Computed values

r2SCAN predicts that Co3 Fe5 [Cmmm, orthorhombic] has a magnetic moment of 2.39 Bohr magnetons per atom.

r2SCAN+rVV10 predicts that Cs1 In1 Se6 Sn2 [P1, triclinic] has a magnetic moment of 0.00 Bohr magnetons per atom.

PBEsol predicts that Hf1 N2 Nb1 [P63/mmc, hexagonal] has a magnetic moment of 0.00 Bohr magnetons per atom.

r2SCAN+rVV10 predicts that RbTlSe2 [I4/mcm] has a magnetic moment of 0.00 Bohr magnetons per atom.

PBE predicts that Co2 Mn1 P2 W1 [Pmn21, orthorhombic] has a magnetic moment of 0.57 Bohr magnetons per atom.

r2SCAN gives KBa4Cd2Al3Bi [P-6m2] a magnetic moment of 0.00 Bohr magnetons per atom.

r2SCAN+rVV10 gives Ag1 K1 O1 [I4/mmm, tetragonal] a magnetic moment of 0.00 Bohr magnetons per atom.

PBE gives Al2 Pt1 Si1 Sr1 [I4mm, tetragonal] a magnetic moment of 0.00 Bohr magnetons per atom.

r2SCAN+rVV10 gives F3 Tl1 [Pnma, orthorhombic] a magnetic moment of 0.00 Bohr magnetons per atom.

r2SCAN predicts that As2 Li1 Na1 S4 [P1, triclinic] has a magnetic moment of 0.00 Bohr magnetons per atom.

r2SCAN gives TiBe [Cmcm] a magnetic moment of 0.32 Bohr magnetons per atom.

r2SCAN+U gives Ni2 O11 Sr4 V2 [R-3m, rhombohedral] a magnetic moment of 0.00 Bohr magnetons per atom.

r2SCAN+rVV10 predicts that Cr1 P2 Rb2 [C2/m, monoclinic] has a magnetic moment of 0.00 Bohr magnetons per atom.

PBE predicts that Pt1 Sc1 Sn1 [P-62m, hexagonal] has a magnetic moment of 0.00 Bohr magnetons per atom.

r2SCAN predicts that La3RhPtAu4 [Amm2] has a magnetic moment of 0.00 Bohr magnetons per atom.

r2SCAN+rVV10 gives Zr2SnC MAX phase a magnetic moment of 0.00 Bohr magnetons per atom.

r2SCAN+rVV10 gives Br1 Cu1 La1 O2 [Cmcm, orthorhombic] a magnetic moment of 0.00 Bohr magnetons per atom.

r2SCAN predicts that Co4 La1 P9 Si3 [R3, rhombohedral] has a magnetic moment of 0.00 Bohr magnetons per atom.

r2SCAN predicts that ScFe2Ir5 [I4/mmm] has a magnetic moment of 0.00 Bohr magnetons per atom.

r2SCAN gives RaCu2S2 [I4/mmm] a magnetic moment of 0.00 Bohr magnetons per atom.

PBE predicts that Cl1 Gd1 Mo1 O4 [C2/m, monoclinic] has a magnetic moment of 0.00 Bohr magnetons per atom.

PBEsol predicts that Ba1 In2 [Imma, orthorhombic] has a magnetic moment of 0.00 Bohr magnetons per atom.

r2SCAN+U predicts that Mn1 Ni1 O4 Ti1 [Imma, orthorhombic] has a magnetic moment of 0.43 Bohr magnetons per atom.

PBE gives monoclinic CoAs2 a magnetic moment of 0.00 Bohr magnetons per atom.